{"formula": "1T-HfSe2", "sg": "P-3m1", "xc": "MACE-MPA-0+D3(BJ) (machine-learned potential)", "volume of the unit cell [Å³]": 71.74, "number of formula units Z": 1}
{"formula": "SrGe2", "sg": "I4_1/amd", "xc": "LDA", "unit cell volume [Å³]": 289.1, "number of formula units Z": 4}
{"formula": "NbMoS3Se", "sg": "P3m1", "xc": "rev-vdW-DF2", "conventional cell volume [Å³]": 114.9, "number of formula units Z": 1, "volume per atom [Å³]": 19.14}
{"formula": "NbRuIrCo", "sg": "Pmmm", "xc": "MACE-MPA-0 (machine-learned potential)", "cell volume V (4 atoms) [Å³]": 56.49, "volume per atom [Å³]": 14.12}